First-principles data

Formula & Space group & Theory & Result \\
\hline
IrWO6 & P2_1/c, monoclinic & r2SCAN & volume of the conventional unit cell (Z = 2) 204.8 Å³ \\
Ga3Sb2As & Imm2, orthorhombic & PET-MAD-S 1.6 (machine-learned potential) & volume of the conventional unit cell 320.9 Å³; number of formula units Z 2; volume per atom 26.75 Å³ \\
SrAuCuGe2 & I-4m2, tetragonal & rMS-RPBEl & volume of the conventional unit cell (Z = 2) 201.6 Å³ \\
HfZr3Se8 & C2/m & PBEsol & volume of the conventional unit cell 595.7 Å³; number of formula units Z 2 \\